Simulation summary

magnesium manganese oxide (MgMn<sub>2</sub>O<sub>8</sub>) (#164) | r2SCAN+D3(BJ) | calculated bandgap: 1.85 eV